First-principles data

## TiO2 in Fd-3m
GGA-PBEsol results
volume of the conventional unit cell: 580.9 Å³
number of atoms in the cell: 24
volume per atom: 24.20 Å³

## TaAs in I41md, #109
MACE-MPA-0 (machine-learned potential) results
volume of the conventional unit cell (Z = 4): 139.6 Å³

## ZrTaNi4 in F-43m, #216
GGA-PBEsol results
volume of the conventional unit cell: 311.9 Å³
number of atoms in the cell: 24

## NbTiMoCo in P4mm, #99
GGA-PBEsol results
volume of the conventional unit cell: 58.24 Å³
number of atoms in the cell: 4

## YAgOS in R-3m, #166
r2SCAN50 results
volume of the conventional unit cell (hexagonal axes, Z = 6): 412.8 Å³

## Sr3CaSe8 in P2
HSE results
volume of the conventional unit cell: 343.2 Å³
number of formula units Z: 1
volume per atom: 28.60 Å³

## CaMg30SnO32 in P4/mmm
r²SCAN results
volume of the conventional unit cell: 622.7 Å³
number of formula units Z: 1
volume per atom: 9.730 Å³

## LaCo3GeC in P6/mmm
r²SCAN results
volume of the conventional unit cell (Z = 2): 156.5 Å³

## Mg3Zn2S5 in R3m, #160
r²SCAN results
volume of the conventional unit cell (hexagonal axes): 641.8 Å³
number of formula units Z: 3
volume per atom: 21.39 Å³

## NiS in Fm-3m, #225
HSE results
volume of the conventional unit cell (Z = 4): 103.0 Å³

## PtAgGa6 in P-6m2, #187
r²SCAN results
remark: doubtful: it relaxed to a cell whose proportions differ from the given one's by over 8%
volume of the conventional unit cell (Z = 1): 142.0 Å³

## Cu2AuSn in Fm-3m, #225
r²SCAN results
volume of the conventional unit cell: 251.6 Å³
number of atoms in the cell: 16

## SrNiBr6 in R-3m, #166
LDA results
remark: doubtful: it relaxed to a cell whose proportions differ from the given one's by over 8%
volume of the conventional unit cell (hexagonal axes, 24 atoms): 619.8 Å³

## YNi4B4 in P42/n, #86
r²SCAN results
volume of the conventional unit cell: 186.7 Å³
number of formula units Z: 2

## TaMnSb in Pnma, #62
GGA-PBE results
volume of the conventional unit cell (12 atoms): 206.0 Å³

## GaAl5P6 in P3m1
GFN1-xTB (tight binding) results
volume of the conventional unit cell: 259.3 Å³
number of formula units Z: 1

## OsPtO4 in Cmmm, #65
MACE-MPA-0 (machine-learned potential) results
volume of the conventional unit cell: 134.0 Å³
number of formula units Z: 2

## Cs2Zn3TeS3 in C2, #5
r2SCAN+rVV10 results
volume of the conventional unit cell (Z = 4): 993.6 Å³
volume per atom: 27.60 Å³

## Li2MgSiTe4 in I-4, #82
r²SCAN results
volume of the conventional unit cell (16 atoms): 493.9 Å³
volume per atom: 30.87 Å³

## Ba3CaO4 in Pm-3m, #221
GGA-PBEsol results
volume of the conventional unit cell: 155.7 Å³
number of formula units Z: 1
volume per atom: 19.47 Å³

## BN2S2OF7 in P21/m, #11
r2SCAN+D4 results
volume of the conventional unit cell: 340.9 Å³
number of formula units Z: 2

## COTe in R3m, #160
HSE06+D3 results
volume of the conventional unit cell (hexagonal axes, 9 atoms): 271.8 Å³
volume per atom: 30.20 Å³

## AgAsSe2 in R3m, #160
r²SCAN results
volume of the conventional unit cell (hexagonal axes, Z = 3): 260.9 Å³

## Ti2WFe3 in P4/mmm, #123
GGA-PBEsol results
volume of the conventional unit cell (Z = 1): 75.72 Å³

## Ag3InGa2 in Pmmn
r²SCAN results
volume of the conventional unit cell (12 atoms): 218.9 Å³
volume per atom: 18.24 Å³

## Mg3Hg2SeTe4 in R3m, #160
SevenNet-0 (machine-learned potential) results
volume of the conventional unit cell (hexagonal axes, 30 atoms): 1018 Å³

## PN in C2/m, #12
SCAN+rVV10 results
volume of the conventional unit cell: 156.6 Å³
number of atoms in the cell: 8
volume per atom: 19.58 Å³

## Sr4Hg3Ga in Pmm2, #25
GGA-PBEsol results
volume of the conventional unit cell (8 atoms): 252.2 Å³
volume per atom: 31.53 Å³

## VCuZn2 in P4/mmm, #123
N12 results
remark: not the ground state
volume of the conventional unit cell: 52.88 Å³
number of atoms in the cell: 4

## BiMn3(IO3)(SeO3)7 in P1
r²SCAN results
volume of the conventional unit cell (36 atoms): 557.3 Å³

## A-site-ordered perovskite CaCu3Cr4O12
PBE+U results
volume of the conventional unit cell: 401.6 Å³
number of formula units Z: 2

## NaMgScBr6 in C2
r2SCAN+rVV10 results
volume of the conventional unit cell (Z = 2): 507.1 Å³
volume per atom: 28.17 Å³